Computed values

La replacing Al adjacent to a vacancy on the O sublattice in sapphire (Al2O3) was studied in HSE06 (remark: a lower state of La_Al–v_O(+3) may be missing), where its binding energy (positive if they attract) (La_Al(+1) + v_O(+2) → La_Al–v_O(+3)) equals 2.03 eV.

P replacing C adjacent to a Si antisite on the C site in 4H-SiC was studied in HSE06, where its binding energy (positive if they attract) (P_C(+1) + Si_C(+1) → P_C–Si_C(+2)) equals -0.24 eV and its binding energy (positive if they attract) (P_C(+1) + Si_C(0) → P_C–Si_C(+1)) equals -0.01 eV.

Zr replacing Si adjacent to an interstitial F atom in quartz (SiO2) (No. 154) was studied in r2SCAN (remark: Zr_Si–F_i(+1) can rearrange into a lower defect; Zr_Si–F_i can rearrange into a lower defect; the host may rearrange around Zr_Si–F_i(+1); F_i(+1) can rearrange into a lower defect; F_i can rearrange into a lower defect), where its binding energy (positive if they attract) (Zr_Si(0) + F_i(+1) → Zr_Si–F_i(+1)) equals 0.81 eV.

Within HSE06, La replacing Hf adjacent to Lu replacing Hf in monoclinic HfO2 (No. 14) is found to have a binding energy (positive if they attract) (Fermi level at mid-gap) of -0.15 eV and a binding energy (positive if they attract) (Fermi level at the conduction band's bottom) of -0.15 eV.